At the MACE-MPA-0 (machine-learned potential) level, MoPt2 (P6/mmm) shows a volume of the unit cell (3 atoms) of 46.62 Å³ and a volume per atom of 15.54 Å³.
According to r²SCAN, ordered Ti₂Ga₀.₅Al₀.₅C (P-6m2, hexagonal) has a volume of the unit cell of 109.9 Å³, a number of atoms in the cell of 8 and a volume per atom of 13.74 Å³.
According to HSEsol, magnesium polonide (P4₂/mnm, tetragonal) has a cell volume V (Z = 4) of 301.6 Å³.
At the GGA-PBEsol level, CrN₄Zr₃ (Pm-3m, cubic) shows a unit cell volume of 90.16 Å³ and a number of atoms in the cell of 8.
According to r²SCAN, B₂Co₅Hf₂Mn (P4/mbm, tetragonal) has a unit cell volume (20 atoms) of 227.0 Å³.
According to r²SCAN, HfGeTe (P4/nmm) has a unit-cell volume of 128.8 Å³ and a number of formula units Z of 2.
According to GGA-PBEsol, ordered CdS₀.₅Se₀.₅ (P-4m2, tetragonal) has a volume of the unit cell of 104.3 Å³, a number of atoms in the cell of 4 and a volume per atom of 26.08 Å³.
According to r²SCAN, PtNiCuAl3 (P4mm) has a conventional cell volume (6 atoms) of 78.23 Å³.
At the r²SCAN level, Cu2In3Al (P-4m2) shows a volume of the conventional unit cell of 116.8 Å³ and a number of atoms in the cell of 6.
According to PET-OMat-S (machine-learned potential), Br₆CsV (C2/m, monoclinic) has a unit-cell volume of 619.7 Å³ and a number of formula units Z of 2.
At the MACE-MPA-0 (machine-learned potential) level, ordered Cd₀.₆Zn₀.₄Se₀.₂Te₀.₅S₀.₃ (Pm, monoclinic) shows a unit-cell volume (20 atoms) of 586.2 Å³ and a volume per atom of 29.31 Å³.
At the rev-vdW-DF2 level, Mo2SeTe3 (P21/m) shows a unit cell volume of 293.8 Å³, a number of formula units Z of 2 and a volume per atom of 24.48 Å³.